First-principles data

Ni4Cu3 in I4/mmm was studied in r²SCAN, where its elastic constant (C11) equals 332 GPa, its elastic constant (C12) equals 87.8 GPa, its elastic constant (C13) equals 161 GPa, its elastic constant (C33) equals 248 GPa, its elastic constant (C44) equals 115 GPa and its elastic constant (C66) equals 51.0 GPa.
Within r²SCAN, CaAg12 in I4/mmm is found to have an elastic constant (C11) of 138 GPa, an elastic constant (C12) of 57.0 GPa, an elastic constant (C13) of 68.5 GPa, an elastic constant (C33) of 120 GPa, an elastic constant (C44) of 21.1 GPa and an elastic constant (C66) of 14.1 GPa.
Within r²SCAN, RbCdB3O6 in C2/c is found to have an elastic constant (C11) of 98.3 GPa, an elastic constant (C12) of 47.7 GPa, an elastic constant (C13) of 29.3 GPa, an elastic constant (C22) of 91.9 GPa, an elastic constant (C23) of 25.2 GPa and an elastic constant (C33) of 49.1 GPa.
BaPd5Ga2 in Immm was studied in r²SCAN, where its elastic constant (C11) equals 137 GPa, its elastic constant (C12) equals 73.8 GPa, its elastic constant (C13) equals 71.5 GPa, its elastic constant (C22) equals 181 GPa, its elastic constant (C23) equals 76.2 GPa and its elastic constant (C33) equals 145 GPa.
Within r²SCAN, Sc4Ni2PdZn in R-3m is found to have an elastic constant (C11) of 160 GPa, an elastic constant (C12) of 85.5 GPa, an elastic constant (C13) of 78.9 GPa, an elastic constant (C33) of 168 GPa, an elastic constant (C44) of 30.4 GPa and an elastic constant (C14) of -8.3 GPa.
BaPtV2O8 in P-3 was studied in r²SCAN, where its elastic constant (C11) equals 73.3 GPa, its elastic constant (C12) equals 11.0 GPa, its elastic constant (C13) equals 33.1 GPa, its elastic constant (C33) equals 82.1 GPa, its elastic constant (C44) equals 44.9 GPa and its elastic constant (C14) equals 7.5 GPa.
Within r²SCAN, Li2Ca2Si5O13 in P-1 is found to have an elastic constant (C44) of 36.8 GPa, an elastic constant (C55) of 41.6 GPa, an elastic constant (C66) of 42.9 GPa, an elastic constant (C14) of 9.9 GPa, an elastic constant (C15) of 4.0 GPa and an elastic constant (C16) of -5.8 GPa.
Within r²SCAN, Ni4Zn3Ge in I4/mmm is found to have an elastic constant (C11) of 252 GPa, an elastic constant (C12) of 93.9 GPa, an elastic constant (C13) of 167 GPa, an elastic constant (C33) of 179 GPa, an elastic constant (C44) of 107 GPa and an elastic constant (C66) of 38.8 GPa.
Within r²SCAN+rVV10, YMgScSe4 in Imma is found to have an elastic constant (C44) of 29.3 GPa, an elastic constant (C55) of 29.8 GPa and an elastic constant (C66) of 13.6 GPa.